Simulation summary

CaAg2Zn [Pnma] | DFT (r2SCAN) | interband ε2 (0.5 eV): 76 | interband ε2 (0.75 eV): 49 | interband ε2 (1 eV): 35 | interband ε2 (1.25 eV): 26 | interband ε2 (1.5 eV): 19 | interband ε2 (2 eV): 13
Al2Ca3P4 [#15], Ca vacancy (VCa), at (0.12, 0.37, 0.97), Wyckoff 8f, defect E_form minimized over allowed chemical potentials | r2SCAN with HSE06 band edges | formation energy with Fermi level in mid gap: 1.00 eV
GaBeCuSe3 [#8], Al-on-Be substitution (AlBe), at the defect's most favorable μ limit | r2SCAN with HSE06 band edges (remark: further charges may be stable) | formation energy with Fermi level in mid gap: 0.67 eV
C14H14Cl2HgN2O [#2] | DD-PBE0 | theoretical band gap: 4.02 eV
Ta2Cr3Si [R-3m] | DFT (r2SCAN) | nearest neighbours (Cr–Cr): 2.41 Å | nearest neighbours (Cr–Si): 2.46 Å | nearest neighbours (Ta–Si): 2.83 Å
Mg2Ti5 [#12], +2.25% [010] uniaxial strain | DFT (r2SCAN) | lattice constant a: 9.499 Å | lattice constant b: 4.184 Å | lattice constant c: 6.487 Å | density: 3.749 g/cm³ | mean distance to the nearest neighbour: 2.882 Å | shortest distance from Mg to its first shell of neighbours: 2.870 Å
NpAg2Rb2Te4 [#12] | hybrid DFT (HSE06) | theoretical band gap: 0.67 eV
wulfenite (MoPbO4) [#88] | the RPA on formation and cohesion (on r2SCAN's orbitals) | formation energy by the RPA: -1.84 eV per atom | cohesive energy by the RPA: 5.04 eV per atom; vs experiment: formation enthalpy = -1051.9 kJ/mol, or -1.817 eV/atom (wulfenite, 298.15 K)
MoCoRa2O6 [#225] | r2SCAN+U | quadrupole coupling size (O): 2.22 MHz | highest NQR line (O): 0.666 MHz
Nb4Cr2IrRh [P4/mmm], 2 + 2 superlattice | DFT (PBEsol) | energy of formation: -0.20 eV/atom
Ni4Ta3 [#139] | PET-OMat-S (machine-learned potential) | volume: 14.0 Å³/atom
Ca2Mg [P4/mmm] | DFT (r2SCAN) | mean Bader charge (Ca): 0.81 e | mean Bader charge (Mg): -1.63 e
BaCu3InS4 [Ama2], Ba 3d5/2 core level | hybrid DFT (HSE06) | binding energy from the valence band top: 775.32 eV
RuGaF6 [#148] | DFT (r2SCAN) | energy above hull: 30 meV/atom | cohesive energy: 4.15 eV/atom | density: 4.97 g/cm³
SbO2 [P-6m2], (0001) surface | DFT (r2SCAN) | surface ionization energy: 6.19 eV
SnDy5Se4 [#87] | r2SCAN+rVV10 | shear modulus: 45 GPa | Young's modulus: 114 GPa
CrO2(100) [P42/mnm]/NbP(001) [I41md] interface | r2SCAN+rVV10 | shortest distance across: 1.94 Å
PbCu6O2(SeO3)2Cl5 [C2/m] | r2SCAN+rVV10 | mean electron mass: 5.70 m_e
YAsS [#62], p-type carriers | r2SCAN+SOC (remark: The undoped crystal's own electrons and holes change the coefficient by 10 μV/K or more up to 10¹⁹ per cm³ at 300 K, up to 10¹⁹ at 600 K and up to 10²⁰ at 900 K, and the second set's often at heavier doping and lower temperature too. Those values, of which some even have their sign reversed, hang on the gap, and on giving electrons and holes the same relaxation time. r2SCAN usually makes a gap too narrow) | Seebeck coefficient at 300 K (doping 1e+18 per cm³): -47 μV/K | Seebeck coefficient at 300 K (doping 1e+19 per cm³): 107 μV/K
Zn15Ag2Mg2 [#166] | DFT (r2SCAN) | electrons per atom (filled shells, Ag 4d): 9.9 | band centre from the Fermi level (filled shells, Ag 4d): -5.46 eV | electrons per atom (filled shells, Zn 3d): 10 | band centre from the Fermi level (filled shells, Zn 3d): -8.01 eV
NbTlOCl4 [#61] | r2SCAN+rVV10 | field gradient Vzz (O): -1.89 ×10²¹ V/m² | field gradient's asymmetry (O): 0.34 | quadrupole coupling size (O): 1.17 MHz | highest NQR line (O): 0.344 MHz
BiInO2 [#194], (11-20) plane strained biaxially by -1.2% | DFT (r2SCAN) | volume: 16.6 Å³/atom
W3Au [Pm-3n], -0.8% uniaxial strain along [111] | DFT (r2SCAN) | theoretical band gap: 0.00 eV
Al3CuPt2Y3 [#189] | hybrid DFT (HSE06) (remark: doubtful: it includes the strain energy of another functional's geometry) | energy of formation: -1.00 eV/atom
NiTaSi [#189], neutral Si vacancy (VSi) (next to 3 Ni and 6 Ta), 27 atoms/cell | DFT (r2SCAN) | density of states within about 0.4 eV of the Fermi level: 0.652 states/eV per atom
LaNi2Bi2 [P4/nmm] | DFT (r2SCAN) | volume: 22.0 Å³/atom
Mg2SrN2 [#164], -0.75% [1-100] uniaxial strain | hybrid DFT (HSE06) | theoretical smallest direct gap: 2.875 eV
rock-salt KH, conduction electrons | HSE06+SOC | highest power factor over relaxation time (300 K): 13 ×10¹⁰ W/(m K² s) | highest power factor over relaxation time (600 K): 37 ×10¹⁰ W/(m K² s) | highest power factor over relaxation time (900 K): 66 ×10¹⁰ W/(m K² s)
C14H12N4 [#2] | r2SCAN+rVV10 | distance to the next valence band: 0.00 eV
SrTa2N4 [Cmcm], holes | r2SCAN+SOC (remark: The undoped crystal's own electrons and holes change the coefficient by 10 μV/K or more up to 10¹⁸ per cm³ at 600 K and up to 10¹⁹ at 900 K, and the second set's often at heavier doping and lower temperature too. Those values, of which some even have their sign reversed, hang on the gap, and on giving electrons and holes the same relaxation time. r2SCAN usually makes a gap too narrow. HSE06 gives these bands a gap of 1.15 eV) | Seebeck coefficient at 300 K (doping 1e+18 per cm³): 609 μV/K | Seebeck coefficient at 300 K (doping 1e+19 per cm³): 415 μV/K | Seebeck coefficient at 300 K (doping 1e+20 per cm³): 240 μV/K | Seebeck coefficient at 300 K (doping 1e+21 per cm³): 100 μV/K
FeMoY [#166] | DFT (r2SCAN) | energy of formation: 0.10 eV/atom
Bi2Sr4O [#11] | r2SCAN+SOC (remark: The undoped crystal's own electrons and holes change the coefficient by 10 μV/K or more up to 10¹⁹ per cm³ at 600 K and up to 10²⁰ at 900 K, and the second set's often at heavier doping and lower temperature too. Those values, of which some even have their sign reversed, hang on the gap, and on giving electrons and holes the same relaxation time. r2SCAN usually makes a gap too narrow. HSE06 gives these bands a gap of 0.14 eV) | undoped conductivity over relaxation time (best conducting, 300 K): 0.023 ×10¹⁸ per Ω m s | undoped conductivity over relaxation time (best conducting, 600 K): 0.36 ×10¹⁸ per Ω m s | undoped conductivity over relaxation time (best conducting, 900 K): 1.2 ×10¹⁸ per Ω m s | undoped conductivity over relaxation time (second, 300 K): 0.021 ×10¹⁸ per Ω m s | undoped conductivity over relaxation time (second, 600 K): 0.32 ×10¹⁸ per Ω m s | undoped conductivity over relaxation time (second, 900 K): 0.99 ×10¹⁸ per Ω m s